Within HSE06 hybrid DFT, triclinic K2GeVF6 [#2] is found to have a maximum absolute local magnetic moment on V (atomic-sphere integration) of 2.27 μB. Within r2SCAN meta-GGA, tetragonal Cu2NiSi [#119] is found to have a single-crystal elastic constant C11 of 234 GPa, a single-crystal elastic constant C12 of 153 GPa, a single-crystal elastic constant C13 of 184 GPa, a single-crystal elastic constant C33 of 218 GPa, a single-crystal elastic constant C44 of 90.7 GPa and a single-crystal elastic constant C66 of 89.3 GPa. orthorhombic PbCuO2Cl [#63] was studied in HSE06 hybrid DFT, where its calculated direct gap Eg^dir equals 2.03 eV, its calculated energy gap including spin-orbit interaction equals 1.75 eV and its calculated spin-orbit-corrected direct band-gap energy equals 1.97 eV. Within r2SCAN+U+rVV10, rhombohedral NiI3 [#148] is found to have an E_exfol of 14.9 meV/Å², an E_exf of 70 meV/atom, a monolayer density of states at the Fermi level of 0.72 per eV per atom, a work function W of the 2D sheet of 6.15 eV and a single-layer total magnetization of 1.28 μB per formula unit. triclinic AgNiBr6 [#2] was studied in r2SCAN+U+rVV10, where its magnetic moment equals 0.0 μB per atom. Within r2SCAN with HSE06 band edges, S on O's site in Ag6Mo10O33 [P-1] (site 2i at 0.04 0.62 0.63) (remark: further charges may be stable) is found to have a 0–0 transition energy for electron capture starting from charge state +1 of 2.31 eV, a structural relaxation energy after a defect of charge +1 captures an electron of 0.52 eV, a mean energy of the phonons coupled to electron capture by a center of charge +1 of 62 meV, a classical energy barrier to non-radiative electron capture by the defect in charge state +1 of 1.53 eV, a vertical emission energy for radiative electron capture by the +1 state of 1.79 eV and a photoluminescence linewidth at room temperature for recombination of a conduction-band electron with the defect in charge state +1 of 0.46 eV. Within r2SCAN meta-GGA, tetragonal Y2Pt4Ga3Sn [#115] (remark: metallic, and in good metals electrons carry most of the heat) is found to have a Pugh's ductility index (B/G) of 3.41, a longitudinal speed of sound of 4.18 km/s, a transverse sound velocity of 1.92 km/s, a Debye-averaged speed of sound of 2.16 km/s, a Debye temp. of 241 K and a minimum phonon thermal conductivity of 0.63 W/(m K). Within r2SCAN+U, monoclinic NiRuF5 [#15] is found to have an E above hull of 172 meV/atom and a ρ of 4.41 g cm⁻³. Zr4GaPbC2 [P-6m2] was studied in SevenNet-l3i5 (machine-learned potential) (remark: without LO-TO splitting), where its ω_max(Γ) equals 490 cm⁻¹. orthorhombic SrMg4Au [#51] was studied in r2SCAN meta-GGA, where its average volume of strontium atoms by Bader partitioning equals 23.4 Å³, its average volume of magnesium atoms by Bader partitioning equals 18.1 Å³ and its average volume of gold atoms by Bader partitioning equals 57.6 Å³. Within HSE06 with spin–orbit coupling, holes in the valence band of tetragonal YIn(PO4)2 [#119] is found to have a maximum PF/τ at room temperature of 14 ×10¹⁰ W/(m K² s), a maximum PF/τ at 600 K of 37 ×10¹⁰ W/(m K² s) and a maximum PF/τ at 900 K of 49 ×10¹⁰ W/(m K² s). monoclinic Ca2MgTeO6 [#14] (calculated at 300 K) was studied in r2SCAN meta-GGA, where its 50% quantile of the κL-weighted phonon frequency distribution for a 100 nm grain size equals 92 cm⁻¹ and its 90% quantile of the κL-weighted phonon frequency distribution for a 100 nm grain size equals 222 cm⁻¹.